orthorhombic Ag3PrTe4Tl2 in Pnma by r²SCAN+rVV10 -> unit cell volume 1172 Å³, number of atoms in the cell 40
AlB2-type B2Lu by vdW-DF2 -> cell volume 34.89 Å³, number of atoms in the cell 3, volume per atom 11.63 Å³
MnS in I-4m2 by PET-OMat-S (machine-learned potential) (remark: doubtful) -> unit cell volume (4 atoms) 90.43 Å³
orthorhombic HgSe in Pmmn by Stillinger-Weber (force field) -> unit-cell volume 387.2 Å³, number of formula units Z 6
rhombohedral F6HgPb in R-3 by DFT (r2SCAN) -> unit-cell volume (hexagonal axes) 380.9 Å³, number of atoms in the cell 24, volume per atom 15.87 Å³
NbCo in P2/m by MACE-MPA-0 (machine-learned potential) -> volume of the conventional unit cell (6 atoms) 85.70 Å³
orthorhombic Cd2Pb3S8Sn3 in Pmm2 by DFT (PBEsol) -> conventional cell volume 373.5 Å³, number of formula units Z 1, volume per atom 23.34 Å³
triclinic As6Ba5La3 in P1 by DFT (r2SCAN) -> unit cell volume 457.7 Å³, number of atoms in the cell 14